Simulation summary

| compound | method | result |
|---|---|---|
| MgTiO3 (01-12) grown on Nb2O5 (100) | r²SCAN+rVV10 | work of separation (WoS) 2.64 J m⁻²; shortest distance across the interface 1.90 Å; interface dipole potential -1.62 eV |
| Mo3Ge (110) grown on YZn (110) | r²SCAN+rVV10 | work of separation (WoS) 3.72 J m⁻²; shortest distance across the interface 2.62 Å; V_CPD 0.155 eV |
| SrSi6N8 (100) grown on TiO2 (100) (P42/mnm) | r²SCAN+rVV10 | work of separation (WoS) 2.98 J m⁻²; shortest distance across the interface 1.62 Å; interface dipole potential -0.113 eV |
| film of Cd (0001) on Mo2C (101) | r²SCAN+rVV10 | interfacial cleavage energy 2.13 J m⁻²; adhesion work (no more than twice the surface energy of the metal) 0.919 J m⁻²; Young's contact angle 0 degrees; interface spacing 1.98 Å |